compound; symmetry; method; lowest optical phonon at the zone centre (negative if imaginary) [cm⁻¹]
Zr3SiO8; #121; DFT (PBEsol); 130.9
BaEu4Mg; #123; DFT (PBEsol); 38.24